DFT results

| formula | space group | case | theory | result |
|---|---|---|---|---|
| monoclinic ThC2 | C2/c, No. 15 | - | r²SCAN+rVV10 | current spin polarization P (majority minus minority) 0.0 %; √⟨v_F²⟩ 6.07 10⁵ m/s; smallest unscreened plasma frequency for any polarisation direction 2.36 eV; bulk resistivity times mean free path, ρ_0λ 13.7 10⁻¹⁶ Ω m²; ρ_0λ along the optimal transport axis 9.8 10⁻¹⁶ Ω m²; ρλ along the worst axis 45.8 10⁻¹⁶ Ω m² |
| (11-20) trigonal Ga3P2As surface | P3m1, No. 156 | slab thickness = 7.9 Å | PBE | E_vac − E_VBM 5.2 eV |
| hexagonal LiZnSb | P63mc | temperature: 300 | Boltzmann equation in r²SCAN | BTE-calculated mean phonon thermal conductivity κ_ph at room temperature using the r²SCAN functional 2.15 W m-1 K-1; smallest principal value of the lattice thermal conductivity tensor at room temperature calculated with the r²SCAN functional 2.03 W m-1 K-1; maximum-to-minimum directional phonon thermal conductivity ratio at room temperature from the r²SCAN functional 1.2; r2SCAN average phonon linewidth-to-frequency ratio at room temperature 6.1 %; relative coherence contribution to the lattice thermal conductivity at room temperature (BTE, r2SCAN) 9 % |
| rhombohedral NbSCl | R3m, No. 160 | - | PBEsol | magnetic moment per atom 0.0 μB/atom |